{"formula": "hexagonal Zn3Rh2La", "sg": "No. 191", "xc": "r2SCAN+SOC", "conventional cell volume [Å³]": 104.6, "number of atoms in the cell": 6, "volume per atom [Å³]": 17.44}